Computed values

Within MACE-MPA-0 (machine-learned potential), TiAlN2 (space group #59) is found to have a volume of the conventional unit cell (Z = 2) of 72.99 Å³. Within DFT (PBEsol), Cd2SeTe (space group #31) is found to have a volume of the unit cell of 248.8 Å³ and a number of formula units Z of 2. Zn2Sn2Sb3P (space group C2) was studied in r2SCAN meta-GGA, where its volume of the conventional unit cell equals 464.5 Å³ and its number of formula units Z equals 2. Within r2SCAN meta-GGA, CaCu2O2 (space group #141) is found to have a unit cell volume (Z = 4) of 261.2 Å³. Within r2SCAN meta-GGA, SrRu2Sb2 (space group #139) is found to have a unit cell volume (10 atoms) of 226.9 Å³ and a volume per atom of 22.69 Å³. Within r²SCAN+U, ZnCoB2O5 (space group #15) is found to have a volume of the unit cell (Z = 8) of 732.2 Å³ and a volume per atom of 10.17 Å³. V3MoO6 (space group #146) was studied in r²SCAN+U, where its unit cell volume (hexagonal axes) equals 318.0 Å³ and its number of atoms in the cell equals 30. Within PET-OMat-S (machine-learned potential), Sc2MoZn5 (space group #107) is found to have a unit cell volume of 266.7 Å³, a number of formula units Z of 2 and a volume per atom of 16.67 Å³. Within r2SCAN meta-GGA, Zr2W3B3 (space group #63) is found to have a volume of the unit cell (160 atoms) of 2091 Å³. NiCuAl4 (space group #12) was studied in DFT-LDA, where its cell volume V (12 atoms) equals 158.7 Å³ and its volume per atom equals 13.23 Å³. BeHg4S5 (space group I-4) was studied in r²SCANh, where its unit cell volume (20 atoms) equals 457.8 Å³. Ir2Rh7 (space group #162) was studied in r2SCAN meta-GGA, where its volume of the conventional unit cell equals 124.4 Å³ and its number of atoms in the cell equals 9. Within PET-MAD-S 1.6+D3(BJ) (machine-learned potential), GaAl4P4As (space group #160) is found to have a cell volume V (hexagonal axes) of 618.9 Å³ and a number of formula units Z of 3. Within DFT (PBEsol), PbSnSSe (space group #123) is found to have a cell volume (Z = 1) of 104.4 Å³. MgPb4S5 (space group #166) was studied in r2SCAN meta-GGA, where its cell volume V (hexagonal axes, 30 atoms) equals 743.9 Å³. Within SOGGA11, IrRhAl6 (space group C2/m) is found to have a unit cell volume of 498.3 Å³, a number of formula units Z of 4 and a volume per atom of 15.57 Å³. Within GFN1-xTB (tight binding), rock-salt TiN (space group Fm-3m) is found to have a unit cell volume of 73.50 Å³ and a number of formula units Z of 4. GeIrO3 (space group #6) was studied in r2SCAN meta-GGA, where its unit cell volume (70 atoms) equals 723.1 Å³. CeLu2In3 (space group #123) was studied in PET-OMat-S (machine-learned potential), where its volume of the conventional unit cell (Z = 1) equals 156.3 Å³. Ti2Ag (space group P-3m1) was studied in r2SCAN meta-GGA, where its unit-cell volume equals 155.3 Å³, its number of formula units Z equals 3 and its volume per atom equals 17.26 Å³. Within PBE+U, Ba3HfTi2O9 (space group #123) is found to have a cell volume V of 206.7 Å³ and a number of atoms in the cell of 15. BaSe3 (space group #7) was studied in PET-OMAD-S (machine-learned potential) (remark: doubtful), where its volume of the conventional unit cell equals 240.0 Å³, its number of formula units Z equals 2 and its volume per atom equals 30.00 Å³. Within DFT (PBEsol), Hf3TiIr4 (space group #44) is found to have a unit cell volume of 263.2 Å³ and a number of formula units Z of 2. Within BEEF-vdW, Co2CrTe4 (space group #111) (remark: not the ground state; doubtful) is found to have a unit-cell volume of 192.2 Å³ and a number of atoms in the cell of 7. Within DFT (PBE), Er3Al5O12 garnet is found to have a unit-cell volume (Z = 8) of 1749 Å³. Within DFT (PBEsol), AuCdIn8 (space group #21) is found to have a volume of the conventional unit cell (Z = 2) of 501.5 Å³. Within optB88-vdW, Hg3Zn5S7Se (space group #156) is found to have a cell volume of 358.1 Å³ and a number of formula units Z of 1. Within r²SCAN+D3(BJ), Y2OS2 (space group #129) is found to have a unit cell volume of 203.3 Å³, a number of formula units Z of 2 and a volume per atom of 20.33 Å³. La2CuAl (space group #25) was studied in mBEEF, where its unit cell volume (Z = 1) equals 98.29 Å³. Within GFN1-xTB (tight binding), W2S3Se (space group #10) is found to have a cell volume V of 209.6 Å³, a number of formula units Z of 2 and a volume per atom of 17.47 Å³. Al4BSb5 (space group R3m) was studied in SevenNet-0 (machine-learned potential), where its unit cell volume (hexagonal axes) equals 827.1 Å³, its number of formula units Z equals 3 and its volume per atom equals 27.57 Å³. Ge3Hf3N8 (space group #6) was studied in DFT (PBEsol), where its volume of the unit cell equals 201.6 Å³, its number of atoms in the cell equals 14 and its volume per atom equals 14.40 Å³.